K2Ni(NO3)4 in Cc, #9 by r2SCAN+U => unit cell volume 1059 Å³, number of atoms in the cell 76, volume per atom 13.93 Å³
In3Ga2Te5 in I4/mmm by r2SCAN => volume of the conventional unit cell 568.3 Å³, number of formula units Z 2, volume per atom 28.42 Å³
Sn5PbS2Se4 in C2/m, #12 by SOGGA => volume of the unit cell 606.8 Å³, number of formula units Z 2, volume per atom 25.28 Å³
Ca4Al2As2Se3 in R-3m, #166 by r2SCAN => volume of the conventional unit cell (hexagonal axes) 816.8 Å³, number of atoms in the cell 33
CaAl2P2 in P63/mmc, #194 by MACE-MPA-0 (machine-learned potential) => volume of the unit cell (Z = 2) 214.1 Å³
AtIBr2 in Cmc21 by HSE06+D3(BJ) => unit cell volume (16 atoms) 619.1 Å³, volume per atom 38.69 Å³
HfMoSi in Ima2, #46 by PBEsol => conventional cell volume (12 atoms) 192.3 Å³
In2Ti4N3 in R-3m, #166 by LDA => volume of the conventional unit cell (hexagonal axes) 338.6 Å³, number of atoms in the cell 27
zinc-blende SiGe in F-43m by optB88-vdW => unit cell volume (8 atoms) 177.3 Å³
Mg2ZnO3 in Cmc21 by r2SCAN => conventional cell volume 283.4 Å³, number of atoms in the cell 24
BaLa2O4 in Fd-3m, #227 by HSE06 => cell volume (Z = 8) 1146 Å³, volume per atom 20.47 Å³
KCdYF6 in P312, #149 by PET-MAD-S 1.6 (machine-learned potential) => volume of the conventional unit cell (Z = 1) 164.9 Å³